Calculated properties

Calculations on CuO6RuTe (No. 15) with r2SCAN+U yield a Curie–Weiss temperature of 32 K.
With r2SCAN+rVV10, we obtain for La4GeSe2S (Imma) a reflectance at 450 nm of 25 %, a reflectance at 550 nm of 26 %, a reflectance at 633 nm of 29 % and a reflectance at 650 nm of 30 %.
With PBEsol, we obtain for KTaO3 (Amm2) a highest Gamma-point phonon wavenumber of the calculated cell of 916.7 cm⁻¹.
Calculations on zinc gallium sulfide (No. 111) with r2SCAN yield a heat of formation of -0.88 eV/atom.
Calculations on Mn4AlSiC2 (P-6m2) with r2SCAN yield an elastic stiffness constant C11 of 306 GPa, an elastic stiffness constant C12 of 123 GPa, an elastic stiffness constant C13 of 110 GPa, an elastic stiffness constant C33 of 355 GPa and an elastic stiffness constant C44 of 88.6 GPa.
With PBEsol, we obtain for AlInO3 (No. 161) (-3% biaxial strain in the (10-10) plane) a lowest optical-branch frequency at the BZ center (negative for an imaginary mode) of 138.6 cm⁻¹, an orientationally averaged electronic relative permittivity εr,∞ of 4.270 and a polarization-averaged long-wavelength refractive index of 2.067.
Calculations on a (100) slab of NaH2AsO4·H2O (No. 11) (outermost layer half a layer of Na, subsurface 2 O, from the bulk band edges) with HSE06 yield a CBM depth below vacuum of 1.48 eV.
Calculations on manganese mononitride (No. 2) with r2SCAN yield an elastic stiffness constant C45 of -2.6 GPa, an elastic stiffness constant C46 of -1.5 GPa and an elastic stiffness constant C56 of -9.5 GPa.
Calculations on Cl6IrLiRb (No. 149) with r2SCAN+rVV10 shifted to the HSE06 gap yield a refractive index perpendicular to the c axis at 589 nm of 1.61 and a refractive index along the c axis at 589 nm of 1.93.
Calculations on AgNi2Si4 (No. 166) with r2SCAN yield an orbital-resolved DOS at EF for Ni 3d (eV⁻¹ per Ni atom) of 0.19, an orbital-resolved DOS at EF for Ag 4d (eV⁻¹ per Ag atom) of 0.074 and an orbital-resolved DOS at EF for Si 3p (eV⁻¹ per Si atom) of 0.21.
With r2SCAN, we obtain for LiPd3Ga (Cmcm) an ε2^inter(3 eV) of 11 and an ε2^inter(5 eV) of 4.6.
With r2SCAN+rVV10 with HSE06 band edges, we obtain for a TiSe2(0001) contact on FeAs2(001) (remark: this method failed a lab check: a barrier's change between two metals on one substrate) an electron barrier height of 0.650 eV and a hole barrier height of 0.674 eV.
With r2SCAN, we obtain for an As substitutional on S (site 5 of 5) in Mg3S5Te3Zn5 (No. 156) (1 in 15) a substitutional energy of 2.07 eV.
With HSE06 + spin-orbit coupling, we obtain for electron transport in Ga2O6SiSr (No. 15) a thermopower S with 1e+18 carriers/cm³ at 600 K of -476 uV/K, a thermopower S with 1e+19 carriers/cm³ at 600 K of -281 uV/K and a thermopower S with 1e+20 carriers/cm³ at 600 K of -112 uV/K.
With r2SCAN, we obtain for a (331) slab of Ir2La (No. 227) a work function of 3.35 eV.
With r2SCAN+U, we obtain for Ge2MgMnO6 (No. 15) an average volume per atom of 11.4 A^3/atom.
Calculations on Ga2S3TeZn (No. 1) with r2SCAN shifted to the HSE06 gap yield a computed absorption onset energy minus bandgap of 0.21 eV, a lowest photon energy with direct absorption coefficient α_dir ≥ 10 μm⁻¹ of 3.43 eV, an α at 589 nm (direct transitions only) of 0.00 per μm and a theoretical maximum power conversion efficiency of a 0.5 μm thick solar cell from direct absorption of 6.7 %.
Calculations on AuCoF5 (No. 15) with HSE06 yield a computed energy band gap of 2.06 eV.
With r2SCAN, we obtain for AlGa2LaPt4 (No. 166) a DOS(EF) of 0.25 per eV per atom.
Calculations on Ga2BiAs (P-4m2) with r2SCAN+rVV10 yield a net magnetization of 0.00 μB per atom.
Calculations on a Mg substitutional on Ti in Ir7Si6Ti4 (No. 229) (1 in 8) with PET-OMAD-S (machine-learned potential) yield a substitutional energy of 0.71 eV.
With r2SCAN, we obtain for Fe2GaNi5 (No. 69) an ε2^inter(3 eV) of 13 and an ε2^inter(5 eV) of 5.7.
With r2SCAN+U+rVV10, we obtain for Br8Co2MnRb (No. 148) an average volume per atom of 28.9 A^3/atom.
Calculations on CuWO4 (P-1) with r2SCAN yield an averaged Cu self-IFC of 218 N/m, an averaged W self-IFC of 768 N/m and an averaged O self-IFC of 268 N/m.